With DFT (r2SCAN), we obtain for Er₂CuS₂O₁₄Te₂ [#2] an elastic modulus c11 of 137 GPa, an elastic modulus c12 of 26.8 GPa, an elastic modulus c13 of 42.7 GPa, an elastic modulus c22 of 114 GPa, an elastic modulus c23 of 42.5 GPa and an elastic modulus c33 of 92.6 GPa.
With DFT (r2SCAN), we obtain for InIrNi₂B [#123] an elastic modulus c11 of 315 GPa, an elastic modulus c12 of 130 GPa, an elastic modulus c13 of 109 GPa, an elastic modulus c33 of 467 GPa and an elastic modulus c66 of 59.1 GPa.
Calculations on LaCu3Zn [I4mm] with DFT (r2SCAN) yield an elastic modulus c11 of 106 GPa, an elastic modulus c12 of 80.0 GPa, an elastic modulus c13 of 75.6 GPa, an elastic modulus c33 of 115 GPa, an elastic modulus c44 of 12.0 GPa and an elastic modulus c66 of 0.1 GPa.
Calculations on VYF₇ [#14] with r²SCAN+U yield an elastic modulus c46 of -24.8 GPa.
Calculations on Ti2V2O7 [P1] with r²SCAN+U yield an elastic modulus c44 of 45.1 GPa, an elastic modulus c55 of 48.1 GPa, an elastic modulus c66 of 63.0 GPa, an elastic modulus c14 of -0.8 GPa, an elastic modulus c15 of 4.9 GPa and an elastic modulus c16 of 12.8 GPa.
With r²SCAN+U, we obtain for MoCu₆O₈ [#200] an elastic modulus c11 of 330 GPa, an elastic modulus c12 of 85.8 GPa and an elastic modulus c44 of 17.3 GPa.
With DFT (r2SCAN), we obtain for RbVO₆S [#19] an elastic modulus c44 of 12.7 GPa, an elastic modulus c55 of 16.3 GPa and an elastic modulus c66 of 17.4 GPa.
Calculations on BiHgSrK [#216] with r²SCAN+rVV10 yield an elastic modulus c11 of 50.7 GPa, an elastic modulus c12 of 15.4 GPa and an elastic modulus c44 of 19.7 GPa.
Calculations on La5GaSe8 [I-4] with r²SCAN+rVV10 yield an elastic modulus c16 of 3.9 GPa.
Calculations on RuCoBaGe₂ [#119] with DFT (r2SCAN) yield an elastic modulus c11 of 145 GPa, an elastic modulus c12 of 56.6 GPa, an elastic modulus c13 of 44.1 GPa, an elastic modulus c33 of 64.2 GPa, an elastic modulus c44 of 50.5 GPa and an elastic modulus c66 of 60.9 GPa.
With DFT (r2SCAN), we obtain for AuVTi₂C [#123] an elastic modulus c11 of 388 GPa, an elastic modulus c12 of 83.3 GPa, an elastic modulus c13 of 83.2 GPa, an elastic modulus c33 of 387 GPa, an elastic modulus c44 of 92.2 GPa and an elastic modulus c66 of 99.8 GPa.
Calculations on C₁₀H₁₃NO₂S [#2] with r²SCAN+rVV10 yield an elastic modulus c45 of -1.3 GPa, an elastic modulus c46 of 4.2 GPa and an elastic modulus c56 of -0.3 GPa.
With DFT (r2SCAN), we obtain for LaSF (lanthanum sulfofluoride) [#129] an elastic modulus c11 of 162 GPa, an elastic modulus c12 of 66.9 GPa, an elastic modulus c13 of 73.1 GPa, an elastic modulus c33 of 139 GPa, an elastic modulus c44 of 49.2 GPa and an elastic modulus c66 of 55.4 GPa.
With r²SCAN+U, we obtain for VMgF₄ [#65] an elastic modulus c44 of 30.6 GPa, an elastic modulus c55 of 56.9 GPa and an elastic modulus c66 of 13.8 GPa.
Calculations on SnAs₂ [#205] with r²SCAN+rVV10 yield an elastic modulus c11 of 86.9 GPa, an elastic modulus c12 of 54.9 GPa and an elastic modulus c44 of 35.6 GPa.
Calculations on Al₃CuPd₂Y₃ [#189] with DFT (r2SCAN) yield an elastic modulus c11 of 144 GPa, an elastic modulus c12 of 66.4 GPa, an elastic modulus c13 of 77.3 GPa, an elastic modulus c33 of 150 GPa and an elastic modulus c44 of 57.0 GPa.